DFT results

ZnBeSi2O6 (space group C222) was studied in r2SCAN, where its unit cell volume equals 246.2 Å³ and its number of atoms in the cell equals 20.
monoclinic NaSbS2 was studied in PBE, where its unit cell volume (Z = 4) equals 397.1 Å³ and its volume per atom equals 24.82 Å³.
TlTaWO6 (space group Ima2) was studied in r2SCAN, where its conventional cell volume (36 atoms) equals 564.8 Å³.
VF3 (space group Cmcm, orthorhombic) was studied in r²SCAN+U, where its unit cell volume (48 atoms) equals 710.4 Å³.
Within r2SCAN, Bi3CuAuCo (space group P-3m1, trigonal) is found to have a unit cell volume of 261.8 Å³ and a number of formula units Z of 2.
Mg6Al3BS12 (space group Pm) was studied in PET-MAD-S 1.6 (machine-learned potential), where its cell volume V equals 440.2 Å³ and its number of atoms in the cell equals 22.
Ta3Ga4 (space group Immm) was studied in r²SCAN+SOC, where its unit cell volume equals 225.0 Å³, its number of formula units Z equals 2 and its volume per atom equals 16.07 Å³.
Within r²SCAN+U, Mo2Mn2O9 (space group R-3, rhombohedral) is found to have a conventional cell volume (hexagonal axes, Z = 3) of 801.1 Å³.
Within r2SCAN, Li2PbSiO4 (space group P3121) is found to have a volume of the conventional unit cell of 278.9 Å³ and a number of atoms in the cell of 24.
Within SevenNet-l3i5 (machine-learned potential), RhLi2Cs2O4 (space group Immm, orthorhombic) is found to have a volume of the conventional unit cell of 304.3 Å³ and a number of atoms in the cell of 18.
Within r²SCAN+rVV10, SnGeO2 (space group P4/nmm, tetragonal) is found to have a cell volume V of 123.0 Å³ and a number of formula units Z of 2.
Within r2SCAN, SrMg3H8 (space group Pm-3m) is found to have a unit cell volume (12 atoms) of 127.6 Å³.